First-principles data

BiCu2Te2 [P63/mmc] by r2SCAN+rVV10 => real relative permittivity (n² − k²) at 633 nm 1.5, imaginary part of the dielectric function at 633 nm 29
SrNiSn2 [Cmcm, No. 63] by r²SCAN => real relative permittivity (n² − k²) at 633 nm 0.76, imaginary part of the dielectric function at 633 nm 12